First-principles data

r²SCAN+rVV10 with HSE06 band edges run on ML arsenene in contact with Co(10-10) (remark: the sheet didn't stay whole; this method failed a lab check: a barrier's change between two contacts, against spectra) finished: Schottky barrier Φn = 0.788 eV, Schottky barrier Φp = 1.317 eV
PET-OMat-S (machine-learned potential) run on Be2Hg2Zn3Te7 (space group R3m) finished: lowest zone-centre optic mode frequency (negative when imaginary) = 12.61 cm-1
r²SCAN+rVV10 run on InBiSSe₂ (space group P3m1) finished: heat of formation = -0.6 eV atom⁻¹
r2SCAN meta-GGA run on HfSnO₄ (space group C2/c), +1.5% biaxial strain in the (100) plane finished: lowest zone-centre optic mode frequency (negative when imaginary) = 100.9 cm-1, ε∞ (isotropic average) = 4.552, isotropically averaged refractive index n(λ → ∞) = 2.133
r²SCAN+rVV10 run on TaTeS (space group P21/m) finished: CIELAB lightness = 64, colour parameter a* = 2, b* = 3, CIELAB chroma C* = 4
r2SCAN meta-GGA run on Tl₂BaCr₂O₈ (space group R-3m) finished: mn* parallel to the (001) plane = 6.2 m_0, electron effective mass me* along the c direction = 12 m_0
HSE06+D3 run on VSe₇F₄₈ (space group R-3) finished: density = 3.06 g/cm³, energy above the lowest-energy combination of other phases = 36 meV atom⁻¹
WC run on SrMgO₂ (space group P3₁21) finished: calculated E_gap = 3.1 eV
r2SCAN meta-GGA run on PtRe/a-Al₂O₃ interface (remark: a learned potential made the glass; this method failed a lab check: effective work function on HfO₂) finished: effective gate work function φm,eff = 4.88 eV
r2SCAN meta-GGA run on Ti3Pd4In (space group Pmma) finished: 3d-projected local density of states at the Fermi level per eV per titanium atom = 1.15, 4d-projected local density of states at the Fermi level per eV per palladium atom = 0.23, 5s-projected local density of states at the Fermi level per eV per indium atom = 0.021, 5p-projected local density of states at the Fermi level per eV per indium atom = 0.30
r2SCAN meta-GGA run on Sr₃Au₄Al₄ (space group Immm) finished: ωp = 3.90 eV, Fermi velocity vF (rms) = 5.75 ×10⁵ m/s, product of resistivity and mean free path = 20.8 ×10⁻¹⁶ Ω m², minimum plasma frequency = 3.62 eV, plasma frequency along the direction where it is highest = 4.12 eV, best-axis ρλ = 19.0 ×10⁻¹⁶ Ω m²
DFT-LDA run on lead selenide (space group P-3m1), neutral Pb monovacancy, 36-atom cell finished: calculated gap between the highest occupied and lowest unoccupied levels = 0.000 eV